DFT results

At the HSEsol level, wurtzite CdSe [P63mc] shows a magnetic moment of 0.00 μB per formula unit. At the DFT (r2SCAN) level, Fe7Co2 [P-3m1, trigonal] shows a total magnetic moment per formula unit of 22.1 μB. According to DFT (r2SCAN), ThCo9Si2 [I41/amd, tetragonal] has a magnetic moment of 12.63 μB/formula unit. According to r2SCAN+U, MnWF6 [R-3, rhombohedral] has a total magnetic moment of 3.00 μB per formula unit. At the hybrid DFT (HSE06) level, AgAlTeS [Cc] shows a total magnetic moment of 0.00 μB per formula unit. At the r2SCAN+rVV10 level, LaRuGe3 [I4mm, tetragonal] shows a total magnetic moment of 0.00 μB per formula unit. At the r2SCAN+rVV10 level, BaReO3Cl3 [P21, monoclinic] shows a total magnetic moment per formula unit of 0.00 μB. At the DFT-PBEsol level, MnPt2Zn8 [Immm, orthorhombic] (remark: not the ground state) shows a magnetic moment per formula unit of 2.74 μB. According to DFT (r2SCAN), GdAu3O6 [C2/m, monoclinic] (remark: the magnetic order is undecided) has a total spin moment of 7.0 μB per formula unit. According to r2SCANh, Ga8TaNb7O32 [Cm] has a magnetic moment per formula unit of 0.00 μB. According to DFT (r2SCAN), CaMgSi [P-62m, hexagonal] has a net magnetic moment of 0.00 μB per formula unit. According to DFT-PBEsol, ZrTi2Co [Cmcm] has a total magnetic moment of 0.00 μB per formula unit. According to r2SCAN+rVV10, ZrNb2C [Cmmm, orthorhombic] has a magnetic moment per formula unit of 0.00 μB. According to r2SCAN+rVV10, Co3PtNi2 [P2/m] (remark: another spin order may be lower) has a M_tot per f.u. of 7.58 μB. According to PBE+U, NiWO4 [P2/c] has a magnetic moment of 0.00 μB per formula unit. At the HSE06+D3(BJ) level, MnI2 [C2/m, monoclinic] shows a magnetic moment of 0.00 μB per formula unit. According to SCAN, RbMnTe2 [I-4m2, tetragonal] has a total spin moment of 4.0 μB/formula unit. At the DFT (r2SCAN) level, cubic perovskite BaCrO3 shows a net magnetic moment of 0.00 μB per formula unit. At the DFT (r2SCAN) level, Ti6Ge [P31m, trigonal] (remark: the magnetic order is undecided) shows a magnetic moment per formula unit of 0.61 μB. At the DFT (r2SCAN) level, Ba5Cl2F8 [R3m, rhombohedral] shows a total magnetic moment per formula unit of 0.00 μB. At the DFT (r2SCAN) level, Cu3NiO4 [P-1] shows a net moment of 1.00 μB/formula unit. According to r2SCAN+rVV10, Na2Si4O9 [P63/m, hexagonal] has a magnetic moment of 0.00 μB/formula unit. According to hybrid DFT (HSE06), Ho5Pt2Te2 [Cmce, orthorhombic] (remark: 4f moments left out) has a total spin moment of 0.00 μB per formula unit. According to DFT-PBEsol, MoIrCo2 [Amm2, orthorhombic] (remark: other calculations of this phase find no net moment) has a total magnetic moment of 0.69 μB per formula unit.